rhombohedral SnMgAsSb (space group #160) by PET-OMat-S (machine-learned potential) → lowest optical phonon at the zone centre (negative if imaginary) 43.70 cm⁻¹, mean lattice thermal conductivity at 300 K 8.667 W/(m K), lattice thermal conductivity across the c axis at 300 K 10.82 W/(m K), lattice thermal conductivity along the c axis at 300 K 4.349 W/(m K), mean lattice thermal conductivity at 300 K with a single isotope of each element 8.888 W/(m K)
tetragonal Ag2SeI4 (space group #87), fixed Ag2TeI4 cell by DFT (r2SCAN) → lowest optical phonon at the zone centre (negative if imaginary) 32.93 cm⁻¹, mean electronic relative permittivity 5.933, long-wavelength refractive index (mean over directions) 2.436
monoclinic TiW2Ta (space group #12) by DFT-PBEsol → lowest optical phonon at the zone centre (negative if imaginary) 126.0 cm⁻¹, electron-phonon coupling constant λ 0.601, electrons' mean free path at 300 K 5.050 nm
CoIrGe2 (space group Pmn21), +2% uniaxial strain along [010] by PET-MAD-S 1.6 (machine-learned potential) → lowest optical phonon at the zone centre (negative if imaginary) 90.11 cm⁻¹